Computed values

TaVC2 (P-6m2); PET-MAD-S 1.6 (machine-learned potential) (remark: without LO-TO splitting); highest zone-center phonon 751 cm-1
LaYO$_3$ (lanthanum yttriate) (R3c, #161), temperature: 300; Boltzmann equation in PET-MAD, on a structure that the potential relaxed and DFT didn't; mean lattice thermal conductivity at 300 K by the Boltzmann equation in a learned potential 7.36 W/(m K); lattice thermal conductivity in its best direction at 300 K by the Boltzmann equation in a learned potential 7.54 W/(m K); lattice thermal conductivity in its worst direction at 300 K by the Boltzmann equation in a learned potential 6.99 W/(m K); ratio of the best direction's lattice thermal conductivity to the worst's at 300 K by the Boltzmann equation in a learned potential 1.08; mean lattice thermal conductivity with one isotope of each element at 300 K by the Boltzmann equation in a learned potential 7.36 W/(m K); mean width of the phonons, as a share of their frequency, at 300 K by the Boltzmann equation in a learned potential 2.3 %
URuB (Pnma, #62); DFT-r2SCAN; formation energy -0.30 eV/atom
La3O4Br (R-3m); r2SCAN, of the electrons alone, at long wavelengths; refractive index 2.022; birefringence 0.024